| Crystal | Symmetry | Case | Functional | Energy cost of the most favorable two-atom site exchange from a machine learning interatomic potential, in cells relaxed by that potential and not by DFT [eV] | Energy above the parent crystal of the most favorable other chemical ordering, from a machine-learning interatomic potential in cells optimized by it and not by DFT (smallest cells, or any if clearly below the parent) [meV per atom] |
|---|---|---|---|---|---|
| ordered Sn0.25Ge0.75Te | Pm-3m, #221 | pair: Ge Sn | a learned potential | -0.17 | -12 |
| CaCuPt2O6 | Cmmm | pair: Ca Cu | a learned potential | 2.03 | 150 |